Calculated properties

Task: estimate the r2SCAN meta-GGA result for Ba₈Zr₃Sb₄O₂₄ [I4/mmm, No. 139].
Answer: n-type DOS effective mass 0.64 m_e, Nc at 300 K 1.3e+19 cm^-3, spacing of the two lowest CBs 0.54 eV, hole effective mass mh* 3.0 m_e, effective hole mass for density of states calculations 4.4 m_e and valence band effective density of states Nv at 300 K 2.3e+20 cm^-3

Q: What does r2SCAN meta-GGA give for a dilute Rh impurity in SrNi₄Sn₂ [I4/mcm, No. 140] (remark: it replaces Ni)?
A: The solution energy E_sol at solute saturation is 0.35 eV and the volume difference relative to the pure host is 4.4 Å³ per solute atom.